First-principles data

In₃Se (R-3m, no. 166); r2SCAN+rVV10; energy above hull: 50 meV/atom; cohesive energy: 2.94 eV/atom; states at Fermi level: 0.35 per eV per atom; unenhanced Sommerfeld coefficient: 3.32 mJ/(mol K²); density: 6.73 g/cm³
GaIn₄S₆ (Cc, no. 9); r2SCAN+rVV10; energy above hull: 108 meV/atom; cohesive energy: 3.56 eV/atom; states at Fermi level: 0.14 per eV per atom; unenhanced Sommerfeld coefficient: 3.6 mJ/(mol K²); density: 4.30 g/cm³
rhodium silicide (RhSi) (P2₁/c, no. 14); r²SCAN; energy above hull: 24 meV/atom; cohesive energy: 5.88 eV/atom; states at Fermi level: 0.07 per eV per atom; unenhanced Sommerfeld coefficient: 0.34 mJ/(mol K²); density: 8.25 g/cm³ [experiment: RhSi (B20, P213): density 8.5 g/cm³ (X-ray density)]
Mg5PdIn4 (P4/mmm); r²SCAN; energy above hull: 11 meV/atom; cohesive energy: 2.48 eV/atom; states at Fermi level: 0.38 per eV per atom; unenhanced Sommerfeld coefficient: 9.0 mJ/(mol K²); density: 5.38 g/cm³
A15 GeTa₃ (Pm-3n, no. 223); r²SCAN; energy above hull: 134 meV/atom; cohesive energy: 7.13 eV/atom; states at Fermi level: 1.21 per eV per atom; unenhanced Sommerfeld coefficient: 11.36 mJ/(mol K²); density: 14.99 g/cm³; formation energy with spin-orbit coupling: -0.201 eV/atom [experiment: GeTa3 (Fe3P type, I-4): density 14.83 g/cm³ (X-ray density, X-ray powder diffraction)]
ordered Zr₀.₂Ti₀.₈Pd (P4/mmm, no. 123); r²SCAN; energy above hull: 70 meV/atom; cohesive energy: 5.03 eV/atom; states at Fermi level: 0.81 per eV per atom; unenhanced Sommerfeld coefficient: 3.82 mJ/(mol K²); density: 8.47 g/cm³
MnRh3 (Pmmn); r²SCAN; energy above hull: 31 meV/atom; cohesive energy: 5.08 eV/atom; states at Fermi level: 1.25 per eV per atom; unenhanced Sommerfeld coefficient: 11.84 mJ/(mol K²); density: 10.97 g/cm³
InNiPt₆ (P4/mmm, no. 123); r²SCAN; energy above hull: 29 meV/atom; cohesive energy: 5.38 eV/atom; states at Fermi level: 0.95 per eV per atom; unenhanced Sommerfeld coefficient: 17.92 mJ/(mol K²); density: 18.24 g/cm³; formation energy with spin-orbit coupling: -0.216 eV/atom